compound; symmetry; system; theory; formation energy [eV/atom]; lab value
BaGeTeS; Pmn21; -; DFT (r2SCAN); -1.16; -
ZrCO4; I41/amd; -; DFT (LDA); -2.68; -
Pd2Al2Si; P-3m1; -; DFT (r2SCAN); -0.59; -
U2MnC3; Immm; -; DFT (r2SCAN); -0.26; -
sulfuric acid; C2/c; -; DFT (r2SCAN); -1.19; H2SO4 (phase not stated): formation enthalpy = -193.1 kcal/mol (from rhombic sulfur and gaseous elements)
Gd2CICl; P3m1; -; r²SCAN+rVV10; -1.44; -
Ta2TiC3; I4/mmm; -; DFT-PBE; -0.78; -
CaLa3Bi3Te; Pm-3m; ISPIN = 1; DFT (r2SCAN); -1.38; -